{"formula": "tetragonal FeIn2Te4", "sg": "I-4", "xc": "r²SCAN+rVV10", "elastic stiffness constant C16 [GPa]": 0.3}
{"formula": "Lu2Te5O13", "sg": "P-1", "xc": "r²SCAN+rVV10", "elastic stiffness constant C11 [GPa]": 154, "elastic stiffness constant C12 [GPa]": 26.9, "elastic stiffness constant C13 [GPa]": 19.6, "elastic stiffness constant C22 [GPa]": 103, "elastic stiffness constant C23 [GPa]": 19.3, "elastic stiffness constant C33 [GPa]": 86.9}
{"formula": "monoclinic Ba2GeSbAs", "sg": "P2_1/m", "xc": "r²SCAN+rVV10", "elastic stiffness constant C11 [GPa]": 25.0, "elastic stiffness constant C12 [GPa]": 21.3, "elastic stiffness constant C13 [GPa]": 17.3, "elastic stiffness constant C22 [GPa]": 47.4, "elastic stiffness constant C23 [GPa]": 32.8, "elastic stiffness constant C33 [GPa]": 52.6}
{"formula": "orthorhombic CuInZrTe2S", "sg": "Cmcm", "xc": "DFT (r2SCAN)", "elastic stiffness constant C44 [GPa]": 17.8, "elastic stiffness constant C55 [GPa]": 24.1, "elastic stiffness constant C66 [GPa]": 20.0}